compound  symmetry  theory  result
Y4ZnC2S  P-6m2  r²SCAN  shortest Y–C bond length 2.51 Å; shortest Y–S bond length 2.84 Å; shortest Y–Zn bond length 3.17 Å
Ba2SrMoO6  C2/m  r²SCAN  shortest Mo–O bond length 1.92 Å; shortest Sr–O bond length 2.43 Å; shortest Ba–O bond length 2.69 Å
MnIn2Se2S2  R3m  r2SCAN+rVV10  shortest In–S bond length 2.46 Å; shortest Mn–S bond length 2.46 Å; shortest Mn–Se bond length 2.46 Å; shortest In–Se bond length 2.59 Å
BaRuTaO$_6$  No. 149  r²SCAN  shortest Ru–O bond length 1.96 Å; shortest Ta–O bond length 1.99 Å; shortest Ba–O bond length 2.70 Å
NaEu(SeO$_4$)$_2$  No. 2  r²SCAN  shortest Se–O bond length 1.62 Å; shortest Na–O bond length 2.34 Å; shortest Eu–O bond length 2.37 Å
YIn$_3$S$_6$  No. 11  r²SCAN  shortest In–S bond length 2.54 Å; shortest Y–S bond length 2.75 Å
NbRu$_3$Ga$_2$  No. 123  r²SCAN  shortest Ru–Ga bond length 2.61 Å; shortest Nb–Ru bond length 2.67 Å
TiNb$_2$Sn  No. 123  r²SCAN  shortest Nb–Nb bond length 2.83 Å; shortest Ti–Sn bond length 2.83 Å
MgCrF$_6$  No. 149  r2SCAN+U  shortest Cr–F bond length 1.83 Å; shortest Mg–F bond length 2.00 Å
Al$_2$WO$_6$  No. 136  r²SCAN  shortest Al–O bond length 1.88 Å; shortest W–O bond length 1.90 Å
ScNi$_6$Al$_6$  No. 71  r²SCAN  shortest Ni–Ni bond length 2.43 Å; shortest Ni–Al bond length 2.44 Å; shortest Sc–Al bond length 2.75 Å
BiFeSbO$_6$  No. 147  r2SCAN+U  shortest Fe–O bond length 1.95 Å; shortest Sb–O bond length 1.96 Å; shortest Bi–O bond length 2.16 Å
ScAu2Sn  Cmcm  r²SCAN  shortest Au–Au bond length 2.81 Å; shortest Au–Sn bond length 2.83 Å; shortest Sc–Au bond length 2.92 Å
Pb$_2$FeO$_5$  No. 63  r2SCAN+U  shortest Fe–O bond length 1.94 Å; shortest Pb–O bond length 2.18 Å
La$_4$ZnSn$_3$  No. 25  r²SCAN  shortest Zn–Sn bond length 2.85 Å; shortest Sn–Sn bond length 3.00 Å; shortest La–Sn bond length 3.32 Å; shortest La–Zn bond length 3.32 Å
MgAg$_6$Sn  No. 123  r²SCAN  shortest Ag–Ag bond length 2.87 Å; shortest Ag–Sn bond length 2.93 Å; shortest Mg–Ag bond length 2.93 Å
Sr$_3$Zn$_2$Ga  No. 123  r²SCAN  shortest Sr–Ga bond length 3.35 Å; shortest Sr–Zn bond length 3.36 Å
ScTi$_2$Pd$_9$  No. 123  r²SCAN  shortest Ti–Pd bond length 2.71 Å; shortest Pd–Pd bond length 2.74 Å; shortest Sc–Pd bond length 2.77 Å
Zr$_2$CrCoIr$_2$Al$_2$  No. 115  r²SCAN  shortest Co–Al bond length 2.68 Å; shortest Ir–Al bond length 2.68 Å; shortest Zr–Co bond length 2.70 Å; shortest Zr–Ir bond length 2.70 Å; shortest Zr–Cr bond length 2.75 Å
BaHfSi3O9  P-6c2  r²SCAN  shortest Si–O bond length 1.61 Å; shortest Hf–O bond length 2.07 Å; shortest Ba–O bond length 2.78 Å
Y$_{12}$Ru$_6$Bi  No. 204  r²SCAN  shortest Ru–Ru bond length 2.40 Å; shortest Y–Ru bond length 2.68 Å; shortest Y–Bi bond length 3.55 Å
CeGdS$_2$  No. 166  r²SCAN  shortest Gd–S bond length 2.80 Å; shortest Ce–S bond length 2.89 Å
KSiF$_6$  No. 166  r²SCAN  shortest Si–F bond length 1.68 Å; shortest K–F bond length 2.79 Å
EuDy$_2$S$_4$  No. 62  r²SCAN  shortest Dy–S bond length 2.67 Å; shortest Eu–S bond length 3.04 Å